Computed values

With r²SCAN, we obtain for Cr2Ni9Rh in P4/mmm a mean Bader basin volume (Cr) of 9.9 Å³, a mean Bader basin volume (Ni) of 11.3 Å³ and a mean Bader basin volume (Rh) of 14.3 Å³.

Calculations on FeCuAl2 in P4/mmm with r²SCAN yield a mean Bader basin volume (Fe) of 19.1 Å³, a mean Bader basin volume (Cu) of 17.1 Å³ and a mean Bader basin volume (Al) of 6.7 Å³.

With r²SCAN, we obtain for trigonal Cs₂IrAgH₆ in P-3m1 a mean Bader basin volume (Cs) of 39.8 Å³, a mean Bader basin volume (Ir) of 18.9 Å³, a mean Bader basin volume (Ag) of 23.8 Å³ and a mean Bader basin volume (H) of 9.7 Å³.

With r²SCAN, we obtain for CuZrF6 in P-1 a mean Bader basin volume (Cu) of 8.8 Å³, a mean Bader basin volume (Zr) of 9.9 Å³ and a mean Bader basin volume (F) of 15.6 Å³.